Simulation summary

Crystal; Symmetry; Functional; d ln M/d ln V; Bulk modulus B [GPa]
YHfCu2Ga2; P-6m2; r2SCAN; 0.06; 105
Cr5RbTe8; C2/m; r2SCAN+rVV10; 0.37; 39.0
Al2LaY2; P4/mbm; r2SCAN; 3.19; 52.9
V2Ni3Ge; P63/mmc; r2SCAN; 1.22; 197